First-principles data

Within HSE06 hybrid DFT, BeSi2O5 in Pmmn is found to have a magnetic moment of 0.00 μB/formula unit.
orthorhombic aluminium tungstate was studied in HSE06 hybrid DFT, where its magnetic moment equals 0.00 μB/formula unit.
MoO2Cl2 in Cc was studied in r2SCAN+D4, where its magnetic moment equals 0.00 μB/formula unit.
Within r2SCAN+rVV10, WMnPAs in P3m1, trigonal (remark: not the ground state) is found to have a magnetic moment of 2.40 μB/formula unit.